Calculated properties

the Sc-Rh-Ir compound Sc4RhIr2 [R-3m] was studied in DFT (r2SCAN), where its color coordinate L* equals 78, its CIELAB red-green coordinate a* equals 2, its b* (CIELAB color) equals 14 and its metric chroma C*ab equals 15.